First-principles data

Formula & Space group & System & experimental value & Functional & Remark & Computed energy gap [eV] \\
\hline
orthorhombic perovskite NdGaO₃ & - & - & band gap = 3.8 eV (single crystal) & BEEF-vdW & 4f levels left out & 3.39 \\
PdTl₂Cl₆ & Fm3̄m & - & - & DFT (LDA) & - & 1.20 \\
AlSbSe₃ & C2/m & lattice parameters set to AlAsSe₃ values & - & HSE06+D3(BJ) & - & 1.18 \\
CsMn₂SbBr₂ & P222 & - & - & r2SCAN+rVV10 & - & 0.00 \\
CSe₂ & Cmce & at 4.5 GPa & - & DD-r2SCANH & - & 1.83 \\
AlPO₄ & Cm & - & AlPO4 (phase not stated): optical gap = 8.1 eV & DFT (r2SCAN) & - & 3.75 \\
ScAs₀.₅V₀.₅O₄ & I4₁/amd & random mixed crystal & - & hybrid DFT (HSE06) & - & 4.75 \\
Rb₂BaNpTe₄ & P2/m & - & - & hybrid DFT (HSE06) & - & 1.02 \\
ordered Mg₀.₅Cd₀.₅As₄ & P1̄ & - & - & r2SCAN+rVV10 & - & 0.08 \\
Cu₂Hf₂O₅ & C2/m & - & - & DFT (r2SCAN) & - & 2.44 \\
InGa2Sb3 & C2/m & - & - & hybrid DFT (HSE06) & - & 0.42 \\
PdNiCuGa & I4̄m2 & - & - & hybrid DFT (HSE06) & - & 0.00 \\
Na₂PbReCl₈ & P2/m & - & - & hybrid DFT (HSE06) & - & 2.33 \\
NaYPaS4 & Imma & - & - & hybrid DFT (HSE06) & - & 1.75 \\
ordered GaSb₀.₂₅As₀.₇₅ & P4̄3m & - & GaSb0.25As0.75 (alloy, F-43m): band gap = 1.08 eV (film, 300 K, photoemission) & hybrid DFT (HSE06) & - & 0.83 \\
CaNi2O3(O2) & Pmmn & - & - & r2SCAN+U & - & 0.39 \\
ZnAl₂SnN₄ & I4̄2m & - & - & DD-RSH-CAM & - & 3.43 \\
RaLaCuO₂(BO₃) & P4bm & - & - & hybrid DFT (HSE06) & - & 2.68 \\
Cu₃Ga & Fm3̄m & lattice parameters set to Co₃Ga values & - & OFR2 & - & 0.00 \\
Y₂PtZrO₆ & C2/m & - & - & r2SCANh & - & 2.52 \\
MnFe2Ge & F-43m & (110) surface, 4.0 Å film & - & DFT-PBEsol & - & 0.00 \\
Pd₂NiSb₄ & R3̄m & - & - & rev-vdW-DF2 & - & 0.00 \\
LiV₃O₈ & P2₁/m & - & - & BLYP & - & 1.48 \\
Bi(NO₃)(SeO₃) & C2/c & - & - & hybrid DFT (HSE06) & - & 4.46 \\